DFT results

At the r²SCAN level, CoSc2GeSi (C2/m) shows a shear modulus of 77.6 GPa, a Young's modulus of 190 GPa, a Poisson ratio of 0.23, a density of 5.05 g/cm³, a hydrostatic bulk modulus of 116 GPa and a universal anisotropy index of 0.07.
At the r2SCAN+U level, the bismuth iron platinum oxide BiFePtO6 (P-31c) shows a shear modulus of 78.4 GPa, a Young's modulus of 199 GPa, a Poisson ratio of 0.27, a density of 8.75 g/cm³, a hydrostatic bulk modulus of 138 GPa and a universal anisotropy index of 0.67.
According to r²SCAN, the titanium tantalum boride TiTaB4 (P6/mmm) has a shear modulus of 250.8 GPa and a Young's modulus of 583 GPa.
According to r²SCAN, Mn24Co5 intermetallic (C2) has a shear modulus of 56 GPa and a Young's modulus of 138 GPa.
At the r²SCAN level, Nb5V2Mo4 (C2/m) shows a shear modulus of 49.4 GPa, a Young's modulus of 137 GPa, a Poisson ratio of 0.39, a density of 8.85 g/cm³, a hydrostatic bulk modulus of 206 GPa and a universal anisotropy index of 2.9.
According to r2SCAN+rVV10, the magnesium scandium telluride MgSc2Te4 (Pnma) has a shear modulus of 23 GPa and a Young's modulus of 59 GPa.
According to r²SCAN, V4MnSi3 (I4/mcm) has a shear modulus of 124 GPa, a Young's modulus of 306 GPa, a Poisson ratio of 0.23, a density of 5.62 g/cm³, a hydrostatic bulk modulus of 188 GPa and a universal anisotropy index of 0.23.
At the r²SCAN level, Sr4In3 intermetallic (R-3) shows a shear modulus of 16.4 GPa, a Young's modulus of 41.0 GPa, a Poisson ratio of 0.25, a density of 4.68 g/cm³, a hydrostatic bulk modulus of 27.5 GPa and a universal anisotropy index of 0.61.
According to r²SCAN, AgSbTeO6 (P-31c) has a shear modulus of 28.4 GPa, a Young's modulus of 76.6 GPa, a Poisson ratio of 0.35, a density of 6.06 g/cm³, a hydrostatic bulk modulus of 61.7 GPa and a universal anisotropy index of 4.8.
At the r²SCAN level, Sc4GeN3 (P6_3/mmc) shows a shear modulus of 120 GPa, a Young's modulus of 289 GPa, a Poisson ratio of 0.20, a density of 4.59 g/cm³, a hydrostatic bulk modulus of 162 GPa and a universal anisotropy index of 0.00.
According to r2SCAN+U, double perovskite CoSr2TeO6 has a shear modulus of 57.4 GPa, a Young's modulus of 151 GPa, a Poisson ratio of 0.32, a density of 6.02 g/cm³, a hydrostatic bulk modulus of 139 GPa and a universal anisotropy index of 0.51.
According to r²SCAN, CdZnSeS (P3m1) has a shear modulus of 21.6 GPa, a Young's modulus of 57.9 GPa, a Poisson ratio of 0.34, a density of 4.99 g/cm³, a hydrostatic bulk modulus of 61.8 GPa and a universal anisotropy index of 0.31.
According to r2SCAN+U, O3-sodium chromite (R-3m) has a shear modulus of 91.7 GPa, a Young's modulus of 225 GPa, a Poisson ratio of 0.23, a density of 4.37 g/cm³, a hydrostatic bulk modulus of 135 GPa and a universal anisotropy index of 0.40.
According to r²SCAN, Hf2RhGa3 intermetallic (P6_3/mmc) has a shear modulus of 61.8 GPa, a Young's modulus of 162 GPa, a Poisson ratio of 0.31, a density of 11 g/cm³, a hydrostatic bulk modulus of 144 GPa and a universal anisotropy index of 0.77.
At the r²SCAN level, cesium tellurate (Cs2TeO4) (Pnma) shows a shear modulus of 7 GPa and a Young's modulus of 19 GPa.
At the r²SCAN level, the tin fluoride SnF3 (Fm-3m) shows a shear modulus of 15.4 GPa, a Young's modulus of 42.4 GPa, a Poisson ratio of 0.37, a density of 3.54 g/cm³, a hydrostatic bulk modulus of 54.7 GPa and a universal anisotropy index of 13.
According to r²SCAN, the barium nickel antimonide BaNi2Sb2 (C2/m) has a shear modulus of 25.3 GPa, a Young's modulus of 65.6 GPa, a Poisson ratio of 0.30, a density of 7.13 g/cm³, a hydrostatic bulk modulus of 47.9 GPa and a universal anisotropy index of 1.9.
According to r²SCAN, the titanium ruthenium germanide Ti4Ru5Ge (P4/mmm) has a shear modulus of 115 GPa, a Young's modulus of 297 GPa, a Poisson ratio of 0.29, a density of 8.99 g/cm³, a hydrostatic bulk modulus of 234 GPa and a universal anisotropy index of 0.40.
At the r²SCAN level, BaCa6O17P4 (R-3m) shows a shear modulus of 51.0 GPa, a Young's modulus of 131 GPa, a Poisson ratio of 0.28, a density of 3.53 g/cm³, a hydrostatic bulk modulus of 99.0 GPa and a universal anisotropy index of 0.36.
At the r²SCAN level, YCoGa5 intermetallic (P4/mmm) shows a shear modulus of 62 GPa and a Young's modulus of 153 GPa.
According to r2SCAN+rVV10, the lanthanum gold sulfide LaAuS2 (Pnnm) has a shear modulus of 18.9 GPa, a Young's modulus of 50.9 GPa, a Poisson ratio of 0.35, a density of 6.59 g/cm³, a hydrostatic bulk modulus of 53.1 GPa and a universal anisotropy index of 1.8.
According to r²SCAN, Sc2Pt (Pnma) has a shear modulus of 29 GPa and a Young's modulus of 79 GPa.
At the r²SCAN level, Cu24MgAl7S32 (Cmm2) shows a shear modulus of 28 GPa and a Young's modulus of 77 GPa.
At the r2SCAN+rVV10 level, GaCa4LiAs2Te3 (P2/m) shows a shear modulus of 31 GPa and a Young's modulus of 76 GPa.